Calculated properties

tetragonal AlPS4 [P-42c] | r2SCAN and r2SCAN+rVV10 (remark: signs depend on the cell's orientation) | electrons' part of the Pockels coefficient (r41): -1.75 pm/V | electrons' part of the Pockels coefficient (r63): -1.68 pm/V
orthorhombic Zn2GaTaN4 [Pmn21] | r²SCAN (remark: signs depend on the cell's orientation) | electrons' part of the Pockels coefficient (r33): 1.54 pm/V | electrons' part of the Pockels coefficient (r51): -0.86 pm/V | electrons' part of the Pockels coefficient (r13): -0.91 pm/V | electrons' part of the Pockels coefficient (r23): -1.06 pm/V | electrons' part of the Pockels coefficient (r42): -0.98 pm/V
monoclinic AgAlTeS [Cc] | r2SCAN and r2SCAN+rVV10 (remark: signs depend on the cell's orientation) | electrons' part of the Pockels coefficient (r42): -1.61 pm/V | electrons' part of the Pockels coefficient (r51): 1.44 pm/V | electrons' part of the Pockels coefficient (r13): 1.37 pm/V | electrons' part of the Pockels coefficient (r23): -1.53 pm/V | electrons' part of the Pockels coefficient (r53): 1.30 pm/V | electrons' part of the Pockels coefficient (r31): 1.30 pm/V
tetragonal AgMg2InS4 [I-42m] | r²SCAN (remark: signs depend on the cell's orientation) | electrons' part of the Pockels coefficient (r63): 0.76 pm/V | electrons' part of the Pockels coefficient (r41): 0.78 pm/V
hexagonal CdTe [P6422] | r2SCAN and r2SCAN+rVV10 (remark: signs depend on the cell's orientation) | electrons' part of the Pockels coefficient (r41): 0.00 pm/V
triclinic SrAsO3 [P1] | r²SCAN (remark: signs depend on the cell's orientation) | electrons' part of the Pockels coefficient (r41): -0.72 pm/V | electrons' part of the Pockels coefficient (r52): -0.72 pm/V | electrons' part of the Pockels coefficient (r63): -0.75 pm/V | electrons' part of the Pockels coefficient (r32): 0.22 pm/V | electrons' part of the Pockels coefficient (r62): -0.37 pm/V | electrons' part of the Pockels coefficient (r11): -0.08 pm/V
trigonal S [P3221] | r2SCAN and r2SCAN+rVV10 (remark: signs depend on the cell's orientation) | electrons' part of the Pockels coefficient (r11): -0.10 pm/V | electrons' part of the Pockels coefficient (r41): 0.00 pm/V
orthorhombic CsTmSiS4 [P212121] | r2SCAN and r2SCAN+rVV10 (remark: signs depend on the cell's orientation) | electrons' part of the Pockels coefficient (r52): 0.15 pm/V | electrons' part of the Pockels coefficient (r63): 0.13 pm/V | electrons' part of the Pockels coefficient (r41): 0.16 pm/V
cubic Ba3SiO5 [P-43m] | r²SCAN (remark: signs depend on the cell's orientation) | electrons' part of the Pockels coefficient (r41): -1.87 pm/V
Dy3WO6(BO3) [P63] | r²SCAN (remark: signs depend on the cell's orientation) | electrons' part of the Pockels coefficient (r33): 0.23 pm/V | electrons' part of the Pockels coefficient (r13): -0.04 pm/V | electrons' part of the Pockels coefficient (r41): 0.00 pm/V | electrons' part of the Pockels coefficient (r51): -0.04 pm/V
rhombohedral ScWN3 [R3c] | r²SCAN (remark: signs depend on the cell's orientation) | electrons' part of the Pockels coefficient (r33): 4.69 pm/V | electrons' part of the Pockels coefficient (r51): 0.38 pm/V | electrons' part of the Pockels coefficient (r13): 0.27 pm/V | electrons' part of the Pockels coefficient (r22): -0.50 pm/V
tetragonal Zn2GeSiN4 [I-4] | r²SCAN (remark: signs depend on the cell's orientation) | electrons' part of the Pockels coefficient (r41): -0.67 pm/V | electrons' part of the Pockels coefficient (r63): -0.66 pm/V | electrons' part of the Pockels coefficient (r51): 0.16 pm/V | electrons' part of the Pockels coefficient (r13): 0.16 pm/V